Co$_2$SiP (space group P2$_1$/c) was studied in DFT (r2SCAN), where its resistivity times mean free path along worst axis equals 52.9 ×10⁻¹⁶ Ω m².
Rb$_3$Sr$_2$PaSe$_6$ (space group C2/m) was studied in r2SCAN+rVV10, where its energy above hull equals 0.0 meV/atom, its cohesive energy equals 4.34 eV/atom, its density equals 4.78 g/cm³ and its formation energy with spin-orbit coupling equals -1.890 eV/atom.